Computed values

Calculations on Fe₅Co intermetallic (Cmmm, No. 65) with r2SCAN yield a Re εr at 633 nm wavelength of -1.4 and an ε2 at 633 nm of 19. With r2SCAN+rVV10, we obtain for C15H12BrN3O (P21) an electron effective mass m* of 8.70 m₀. Calculations on the barium yttrium bismuth oxide Ba₂YBiO₆ (R3̄, No. 148) with G0W0 with spin-orbit coupling yield a calculated E_gap of 4.33 eV. With r2SCAN, we obtain for YSc intermetallic (Pnma, No. 62) an electron occupation of the 4d subshell per yttrium atom of 2.2, an occupied Y 4d band centre relative to EF of -1.06 eV, an electron occupation of the 3d subshell per scandium atom of 1.7 and an occupied Sc 3d band centre relative to EF of -0.87 eV. Calculations on Ba4PdAu (C2/c) with r2SCAN+rVV10 yield an interlayer distance in the bulk crystal of 9.14 Å and a min. interlayer contact length of 4.61 Å. Calculations on the rubidium thallium cadmium chloride RbTl₂CdCl₅ (Immm, No. 71) with r2SCAN+rVV10 yield an electric field gradient Vzz at Cd of 0.74 ×10²¹ V/m² and a η of the EFG at Cd of 0.41. With r2SCAN+rVV10, we obtain for C₁₇H₁₅FO₃S (P1̄, No. 2) an average volume per atom of 9.6 A^3/atom. Calculations on cubic AlAs(110) on tetragonal CuInSe₂(110), lattice match 2 with r2SCAN+rVV10 with HSE06 band edges yield a VBO (AlAs − CuInSe₂) of -0.357 eV and a CBO (AlAs − CuInSe₂) of 0.882 eV. With r2SCAN, we obtain for Pd3Au4Zn2 (Immm) a mean Pd Bader volume of 16.6 Å^3, a mean Au Bader volume of 18.2 Å^3 and a mean Zn Bader volume of 11.2 Å^3. With r2SCAN, we obtain for a-(HfO₂)₀.₈₆₆(TiO₂)₀.₁₀₃(Ta₂O₅)₀.₀₃₁ (remark: a learned potential made the glass) a static relative permittivity εr of 18.560. With r2SCAN, we obtain for NiIn₂ intermetallic (Fm3̄m, No. 225) a λ_dip (reflectance) of 590 nm and a reflectance at the dip minimum of 45 %. With PBEsol, we obtain for Sc₄PAsBi₂ (P2/m, No. 10) (pressure: 1.5 GPa) a min. optical phonon freq. at Γ (imag. as negative) of 65.00 cm^-1. Calculations on Ba₂Zn₇Al intermetallic (P4̄m2, No. 115) with r2SCAN yield a shortest Zn–Zn bond length of 2.58 Å, a shortest Zn–Al bond length of 2.62 Å and a shortest Ba–Zn bond length of 3.46 Å. With r2SCAN, we obtain for the titanium niobium antimonide Ti₆NbSb (Amm2, No. 38) an absolute value of the nuclear quadrupole coupling constant of antimony of 47.3 MHz and a maximum antimony nuclear quadrupole resonance (NQR) frequency of 13.4 MHz. With r2SCAN, we obtain for Sr₂Al₃O₆F (P1̄, No. 2) a me* (6° from [011̄]) of 0.44 m₀, a me* (11° from [011]) of 0.45 m₀ and a mn* at 13° to the bc-plane normal of 0.47 m₀. With r2SCAN, we obtain for the copper gold fluoride CuAuF₄ (I4/mcm, No. 140) a mean Cu Bader volume of 10.4 Å^3, a mean Au Bader volume of 17.3 Å^3 and a mean F Bader volume of 11.5 Å^3. With HSE06, we obtain for a defect pair of a fluorine dopant on an oxygen site and a chlorine dopant on an oxygen site in α-Al₂O₃ a metastable E(+2/+1) - E_VBM of 7.20 eV, a metastable E_CBM - E(+2/+1) of 0.90 eV, a metastable E(+1/0) - E_VBM of 6.42 eV, a metastable E_CBM - E(+1/0) of 1.69 eV, a metastable E(0/-1) - E_VBM of 7.77 eV and a metastable E_CBM - E(0/-1) of 0.34 eV. With BEEF-vdW, we obtain for Heusler FeCo₂Ga (pressure: 1.5 GPa) an electronic DOS in a window of about ±0.2 eV centered on the Fermi energy of 0.278 states/eV per atom, an average vF of 6.101 10⁵ m/s, a spin polarization P close to the Fermi level of 53.27 % and a largest local spin magnetic moment μ_spin of 2.770 μ_B. Calculations on LaPd₆ThSe₄S₄ (P2/m, No. 10) with r2SCAN yield a net magnetic moment μ of 0.00 μ_B/atom. Calculations on LuZr2N3 (Immm) with Ziman's formula (on r2SCAN's electron-phonon coupling, with PBEsol's spin-orbit correction) yield a temperature coefficient of the phonon-limited resistivity at 300 K (r2SCAN, with any spin-orbit correction) of 0.441 % per K. Calculations on the copper magnesium aluminum selenide CuMg₂AlSe₄ (I4̄2m, No. 121) (at T = 600 K) with r2SCAN yield a cubic anharmonic force as a percentage of the harmonic force at classical thermal displacements of 30, a Γ_4ph as a percentage of Γ_total for heat-carrying phonons of 28 and an off-diagonal contribution to lattice thermal conductivity in percent of 8. With an estimate of Ce³⁺'s light (r2SCAN+U ΔSCF and a learned potential's force constants, scaled to measurement), we obtain for Y₆MgSi₂S₁₄ (P3, No. 143) a predicted energy of the 5d–4f luminescence of Ce³⁺ of 2.39 eV. With r2SCAN+rVV10, we obtain for the barium magnesium antimonide BaMgSb₂ (Pnma, No. 62) a theoretical density of 5.19 g/cc, an E_compound − E_competing phases of -5 meV/atom, a cohesive energy per atom of 3.35 eV per atom and a Fermi-level density of states of 0.01 per eV per atom. With r2SCAN, we obtain for Na3Pt9B5 (Cmcm) a L* of 76, an a* (CIELAB colour) of 1, a color parameter b* of 5 and a CIE 1976 a,b chroma of 5. With r2SCAN, we obtain for Hf₂TcOs intermetallic (Fm3̄m, No. 225) an average volume per atom of 17.1 A^3/atom. Calculations on the lithium titanium nitride LiTi₂N₃ (Immm, No. 71) with r2SCAN yield a theoretical density of 4.31 g/cc, an E_compound − E_competing phases of -18 meV/atom and a cohesive energy per atom of 5.83 eV per atom. With r2SCAN with HSE06 band edges, we obtain for a cobalt dopant on a zinc site in CdZn₄Se₄S (Imm2, No. 44) (Wyckoff position 4d (0, 0.4, 0.02), growth conditions most favorable for the defect) an E_form (EF at midgap) of 0.13 eV. With r2SCAN, we obtain for TaRh₂Zn intermetallic (I4/mmm, No. 139) (remark: metallic, and in good metals electrons carry most of the heat) an electronic thermal conductivity from the Wiedemann–Franz law at 300 K of 55 W/m·K, a Pugh ratio (K/G) of 2.53, a longitudinal speed of sound of 5.30 km/s, a S-wave velocity VS of 2.70 km/s, a Debye velocity of 3.02 km/s, a Debye temperature of 369 K and a κ_min of 1.0 W/m·K. With r2SCAN, we obtain for Ni₄AgZn₅ intermetallic (P4/mmm, No. 123) an ε2^inter(0.5 eV) of 41, an ε2^inter(0.75 eV) of 25, an ε2^inter(1 eV) of 21, an ε2^inter(1.25 eV) of 19, an ε2^inter(1.5 eV) of 18 and an ε2^inter(2 eV) of 11. With r2SCAN+rVV10 with HSE06 band edges, we obtain for orthorhombic InGaN₂(010) [wurtzite (10-10)] on rhombohedral Ba₃P₂O₈(0001) a VBO (InGaN₂ − Ba₃P₂O₈) of 1.68 eV and a CBO (InGaN₂ − Ba₃P₂O₈) of -3.79 eV. Calculations on the lead plutonium iodide Pb₂PuI₆ (C2/m, No. 12) with r2SCAN+rVV10 yield a net magnetization of 0.18 T and a DOS spin polarization at EF of 59 %. Calculations on the strontium zinc iodide Sr₂ZnI₆ (C2/m, No. 12) with r2SCAN+rVV10 yield a hole effective mass (harmonic mean over directions) of 1.309 m₀.